Simulation summary

BiSrO3 (R-3, No. 148) by DFT (r2SCAN) -> conventional cell volume (hexagonal axes) 470.1 Å³, number of formula units Z 6
HgP2 (Pna21) by PET-OMat-S (machine-learned potential) -> conventional cell volume 286.4 Å³, number of formula units Z 4, volume per atom 23.87 Å³
orthorhombic tin(II) sulfide (Pnma, No. 62) by DFT (r2SCAN) -> conventional cell volume (8 atoms) 205.0 Å³, volume per atom 25.62 Å³
boron orthophosphate (BPO4) (P1, No. 1) by DFT (PBEsol) -> conventional cell volume (18 atoms) 180.8 Å³
Hg2UF6 (P-31m) by r2SCAN+rVV10 -> conventional cell volume (Z = 1) 154.1 Å³
Bi3InZn3 (P3m1, No. 156) by r2SCAN+rVV10 -> conventional cell volume (7 atoms) 209.0 Å³, volume per atom 29.85 Å³
FeCr3Mg2O8 (C2/m, No. 12) by PBE+U -> conventional cell volume (Z = 2) 305.5 Å³
InKI2 (R3m, No. 160) by hybrid DFT (HSE06) -> conventional cell volume (hexagonal axes) 542.4 Å³, number of formula units Z 3
TaCaN2 (R-3m, No. 166) by DFT (r2SCAN) -> conventional cell volume (hexagonal axes) 144.5 Å³, number of atoms in the cell 12, volume per atom 12.04 Å³
Lu2C3N6 (R-3c, No. 167) by rev-vdW-DF2 -> conventional cell volume (hexagonal axes) 1003 Å³, number of atoms in the cell 66
AlN (Pbam) by DFT (r2SCAN) -> conventional cell volume 335.7 Å³, number of formula units Z 16
Ag2Mg3 (I4/mmm, No. 139) by DFT (r2SCAN) -> conventional cell volume (10 atoms) 187.4 Å³
Ni2Y3DyGe6 (P6/mmm, No. 191) by DFT (PBEsol) -> conventional cell volume (Z = 1) 229.4 Å³, volume per atom 19.12 Å³
K2NiF4-type ZrSr2O4 by rigid-ion Morse (force field) -> conventional cell volume 221.7 Å³, number of atoms in the cell 14
V6CN3 (R3, No. 146) by DFT (r2SCAN) -> conventional cell volume (hexagonal axes) 294.6 Å³, number of atoms in the cell 30, volume per atom 9.820 Å³
AlB4N3As2 (Cm, No. 8) by rev-vdW-DF2 -> conventional cell volume (20 atoms) 265.2 Å³